DFT results

TaNBr (No. 59) / r2SCAN+rVV10 / optical transmission window width above the lowest-energy plasmon: 0.59 eV / width of the photon-energy range with indefinite permittivity: 2.46 eV / CIE 1976 a,b chroma: 16 / lightness in CIE L*a*b* colour space: 73 / red–green coordinate a*: -6 / b*: 15
BaFe(CN)3 (No. 176) / r2SCAN+rVV10 / formation energy from the elements: -0.3 eV/atom
Na2ZnSiS4 (I-42m) / PET-OMAD, quasi-harmonic to first order (on a structure that the potential relaxed and DFT didn't) / orientationally averaged coefficient of linear thermal expansion α at 300 K from a machine-learned interatomic potential: 30.8 ×10⁻⁶ K⁻¹ / average Grüneisen parameter at 300 K from a machine-learning potential: 1.61 / MLIP-predicted coefficient of thermal expansion α_a at 300 K: 39.5 ×10⁻⁶ K⁻¹ / linear thermal expansion coefficient along the b axis at 300 K from a machine-learned potential: 39.5 ×10⁻⁶ K⁻¹ / thermal expansion coefficient along the c axis at 300 K from a machine-learned potential: 13.5 ×10⁻⁶ K⁻¹
Ta2WMoC3 (P3m1) / GGA-PBE / formation energy from the elements: -0.3 eV/atom
Co2PdBe2 (No. 139), double counting: fixed, kelvin: 600 / PBEsol+DMFT at 600 K with a fixed double counting, paramagnetic / gap in the paramagnetic DMFT spectral function: 0.0 eV / DMFT mass enhancement: 2.0 / γ per formula unit (DMFT): 36.7 mJ/(mol K²) / largest long-time local moment (z component, paramagnetic DMFT): 0.6 μ_B / maximum root-mean-square z component of the instantaneous local moment in DMFT: 1.46 μ_B
TiO2 (titanium dioxide) (No. 64) / r2SCANh / computed smallest direct band-gap energy E_g,dir: 4.37 eV / D_calc: 3.24 g/cm^3 / ΔE vs. competing phases: 45 meV atom⁻¹ [experiment: TiO2 (anatase, I41/amd): smallest direct gap 3.5 eV; TiO2 (phase not stated): density 4.3 g/cm³]
GaS (gallium(II) sulfide) (No. 166), 2D slab, number of layers: 3 / PET-MAD-S 1.6+D3(BJ) (machine-learned potential) / cleaving energy: 0.3 J/m^2
Sr2PmAlO5 (No. 99) / PBEsol, quasi-harmonic to first order / α_L (directional mean, 300 K, PBEsol): 11.6 ×10⁻⁶ K⁻¹ / average linear thermal expansion coefficient from 300 to 1000 K calculated with PBEsol: 12.9 ×10⁻⁶ K⁻¹ / PBEsol Grüneisen parameter γ at 300 K: 1.76
RuNbN2 (No. 164), in the TaNbN2 lattice / r2SCAN meta-GGA / DOS near E_F (about ±0.2 eV): 0.772 states/eV per atom
NaGa2 (Imma) / PBEsol with the coupling to phonons / γ: 5.31 mJ/(mol K²)
TiSe (P-6m2), on the lattice of TiS / GFN1-xTB (tight binding) / DOS near E_F (about ±0.2 eV): 2.045 states/eV per atom / Fermi velocity averaged over the Fermi surface: 0.645 10⁵ m/s
PtNi3Si4 (No. 6), (001) biaxial strain, ε = -1% / GGA-PBE / DOS near E_F (about ±0.2 eV): 0.278 states/eV per atom